Calculated properties

crystal	symmetry	functional	bulk modulus [GPa]
HfNi6Al	P4/mmm	r2SCAN	201
LiBa4Nb3O12	Im-3m, No. 229	SevenNet-0 (machine-learned potential)	122
SrCa3Ti4O12	Pm, No. 6	r2SCAN	161
Fe8Co2Ga	C2/m, No. 12	r2SCAN	175